ScNi9In2 (space group R-3m) was studied in r²SCAN, where its μ_Sc equals -0.09 Bohr magnetons.

Within r²SCAN+rVV10, C10H10MnN8O6 (space group P-1) is found to have a μ_Mn of 4.23 Bohr magnetons.

Within r²SCAN, AcCmN2 (space group R-3m) is found to have a Cm magnetic moment of 6.56 Bohr magnetons and a μ_N of -0.10 Bohr magnetons.

Within r²SCAN, CuZrSc (space group No. 107) is found to have a μ_Sc of 0.14 Bohr magnetons and a μ_Zr of 0.19 Bohr magnetons.

PuTe (space group No. 221) was studied in r²SCAN+rVV10, where its μ_Pu equals 5.47 Bohr magnetons and its μ_Te equals -0.11 Bohr magnetons.

Within r²SCAN, CuAgSbO₄ (space group No. 74) is found to have a μ_Cu of 0.64 Bohr magnetons.

GaLa₄SbO (space group No. 63) was studied in r²SCAN+rVV10, where its μ_Ga equals -0.06 Bohr magnetons.

Within r²SCAN+U, PuRb₂O₂Cl₄ (space group No. 12) is found to have a μ_Pu of 1.63 Bohr magnetons and a μ_O of -0.11 Bohr magnetons.

Ti₅AmSr₄O₁₅ (space group No. 12) was studied in r²SCAN+U, where its μ_Am equals 6.21 Bohr magnetons.

Within r²SCAN+rVV10, PaIn₂Br₄Cl₂ (space group No. 12) is found to have a μ_Pa of 0.92 Bohr magnetons.

Within r²SCAN, Ti5NbZn2 (space group I4/mmm) is found to have a μ_Nb of -0.32 Bohr magnetons.

Within r²SCAN+rVV10, EuRbS₂ (space group No. 166) is found to have a μ_Eu of 6.31 Bohr magnetons and a μ_S of -0.18 Bohr magnetons.

Within r²SCAN, Al₂Y₄P (space group No. 12) is found to have a μ_Al of -0.03 Bohr magnetons.

TaCrScO₆ (space group No. 102) was studied in r²SCAN+U, where its μ_Cr equals 1.78 Bohr magnetons.

Within r²SCAN+rVV10, Fr2NpCl6 (space group Fm-3m) is found to have a μ_Np of 2.86 Bohr magnetons.

AuPdNi (space group No. 63) was studied in r²SCAN, where its μ_Ni equals 0.89 Bohr magnetons and its μ_Pd equals 0.17 Bohr magnetons.